Computed values

formula  space group  case  functional  remark  result
Cd3BeS2Te2  R3m, No. 160  -  DFT (PBEsol)  -  formation energy from the elements -0.49 eV/atom
AlNi2Sc3  P4/mmm, No. 123  -  r2SCAN meta-GGA  -  Sc 3d partial density of states at the Fermi level per eV per Sc atom 0.55; Ni 3d partial density of states at the Fermi level per eV per Ni atom 0.53; Al 3p partial density of states at the Fermi level per eV per Al atom 0.35
MgV2O6  C2/m  temperature: 300  Boltzmann equation in PET-MAD, on a structure that the potential relaxed and DFT didn't  -  directionally averaged lattice contribution to the thermal conductivity at 300 K (MLFF + BTE) 4.53 W/m-K; lattice contribution to the thermal conductivity at 300 K, maximum over all directions (Boltzmann transport, machine-learnt potential) 6.14 W/m-K; smallest eigenvalue of κ_lat (ML potential, phonon BTE, T = 300 K) 3.14 W/m-K; max/min LTC anisotropy at 300 K (MLIP-BTE) 1.95; mean phonon thermal conductivity κ_ph at 300 K for isotopically pure material (Boltzmann transport, machine-learned force field) 4.54 W/m-K; average phonon broadening relative to mode frequency at 300 K from the BTE with a machine-learning force field 3.88 %
Bi2Au2CaSr  P-3m1, No. 164  -  r2SCAN+rVV10  -  mean Bader charge on strontium atoms 1.43 e; mean Bader charge on calcium atoms 1.46 e; mean Bader charge on gold atoms -0.92 e; mean Bader charge on bismuth atoms -0.53 e
ZnCr3  Cmmm, No. 65  -  HSE06 hybrid DFT  -  formation energy from the elements 0.92 eV/atom
Cs4Na2Gd2H3F9  Pm-3m  -  an estimate of Ce³⁺'s light (r2SCAN+U ΔSCF and a learned potential's force constants, scaled to measurement)  -  predicted energy of the 5d–4f luminescence of Ce³⁺ 1.96 eV
In7P4As3  R3m  R3m order with 43% unlike pairs  DFT (PBEsol)  -  mean atomic volume 26.6 Å^3/atom
film of orthorhombic CrB(111) on cubic GaP(110)  -  -  r2SCAN+rVV10  this method failed a lab check: work of separation  interface separation energy 1.95 J m⁻²
PtFeB2  Amm2, No. 38  -  DFT-LDA  -  density of electronic states g(E) within roughly 0.2 eV on either side of the Fermi level 0.600 states/eV per atom; ⟨v_F⟩ 2.551 10⁵ m/s; spin polarization ratio near the Fermi energy -28.47 %; maximum spin magnetic moment on a single atom 0.862 μB
Sn2CuAg  P4/mmm, No. 123  -  WC  -  lowest zone-center optical phonon frequency (negative if imaginary) 42.72 1/cm
AgPdSc  Cmcm, No. 63  -  r2SCAN meta-GGA  -  ⟨V_Bader⟩(Sc) 11.0 Å^3; ⟨V_Bader⟩(Pd) 19.5 Å^3; ⟨V_Bader⟩(Ag) 22.4 Å^3
BaAg3In  I4mm  -  r2SCAN meta-GGA  -  formation energy from the elements -0.25 eV/atom